At the r2SCAN level, orthorhombic Mo₃Pd₅ in Pmm2 shows a unit-cell volume of 121.0 Å³, a number of atoms in the cell of 8 and a volume per atom of 15.13 Å³.

At the r2SCAN level, BiSnTe in P-3m1 shows a unit-cell volume (6 atoms) of 197.6 Å³.

According to PBEsol, Y3ScO6 in R3 has a unit-cell volume (hexagonal axes, 30 atoms) of 405.0 Å³.

According to PBEsol, LiBiTeO6 in Imma has a unit-cell volume of 558.1 Å³, a number of formula units Z of 4 and a volume per atom of 15.50 Å³.

At the LDA level, orthorhombic Ca₂O₄Rh in Cmce (remark: doubtful) shows a unit-cell volume of 331.3 Å³ and a number of formula units Z of 4.

According to r2SCAN, hexagonal AlCLuO in P6₃mc has a unit-cell volume of 101.6 Å³ and a number of formula units Z of 2.

At the MS2 level, tetragonal LiNaO₄SiSr in I4̄ shows a unit-cell volume (16 atoms) of 190.6 Å³.

According to r2SCAN, rhombohedral Co₇Ga₆Ge₂ in R3̄m has a unit-cell volume (hexagonal axes, 45 atoms) of 551.2 Å³.

According to MACE-MPA-0 (machine-learned potential), Ba2SrHfTi2O9 in Cmmm has a unit-cell volume (30 atoms) of 403.1 Å³ and a volume per atom of 13.44 Å³.

According to PBEsol, TiTa3 in Fm-3m has a unit-cell volume of 277.1 Å³ and a number of atoms in the cell of 16.

At the r2SCAN+rVV10 level, monoclinic C₁₄H₁₁NO₄ in C2/c shows a unit-cell volume (Z = 4) of 1120 Å³.

According to r2SCAN, GeSiC in P3m1 has a unit-cell volume of 84.07 Å³ and a number of formula units Z of 2.

At the vdW-DF3-opt2 level, Ta2CAs2 in R-3m shows a unit-cell volume (hexagonal axes) of 238.9 Å³ and a number of formula units Z of 3.

According to B3LYP, cubic CuY in Pm3̄m has a unit-cell volume of 43.56 Å³ and a number of formula units Z of 1.

According to CHGNet 0.3.0 (machine-learned potential), trigonal BaCd₂P₂ in P3̄m1 has a unit-cell volume (5 atoms) of 131.8 Å³.

At the r2SCAN+U level, Li3UO4 in I4/mmm shows a unit-cell volume (Z = 2) of 167.4 Å³.

According to SevenNet-0 (machine-learned potential), orthorhombic strontium hydride has a unit-cell volume (Z = 4) of 179.3 Å³.

At the r2SCAN+D4 level, monoclinic Cl₃GaS₃Se₃ in C2/m shows a unit-cell volume of 1194 Å³ and a number of atoms in the cell of 40.

According to r2SCAN0, BaVO3Br in Pnma has a unit-cell volume (Z = 4) of 566.9 Å³.

According to SevenNet-l3i5 (machine-learned potential), hexagonal KS (dipotassium disulfide) in P6₃/mmc has a unit-cell volume of 253.7 Å³ and a number of atoms in the cell of 8.

According to r2SCAN+rVV10, trigonal BaBiBr₆Tl in P3̄1c has a unit-cell volume (Z = 2) of 710.3 Å³.

At the LDA level, triclinic CdMg₅S₂Se₂Te₂ in P1 shows a unit-cell volume of 324.6 Å³ and a number of atoms in the cell of 12.

At the PET-OMat-S (machine-learned potential) level, CuAlSnSe4 in Imma shows a unit-cell volume of 641.4 Å³, a number of formula units Z of 4 and a volume per atom of 22.91 Å³.

According to LAK, cubic Cu₃Li in Pm3̄m has a unit-cell volume of 49.38 Å³ and a number of formula units Z of 1.